RPA+ on HSE06's orbitals gives vacancy-mediated Hf diffusion on the Ga sublattice in gallium nitride (GaN) (wurtzite, -2 charge state) (remark: this method missed its lab check) an energy barrier for diffusion within the (0 0 1) plane of 2.58 eV.
PET-OMAD-S (machine-learned potential) gives beta1-trinickel silicide (-1% [110] uniaxial strain) a strain energy of 1.016 meV per atom and a longitudinal stress in uniaxial tension (+) or compression (−) of -3.181 GPa.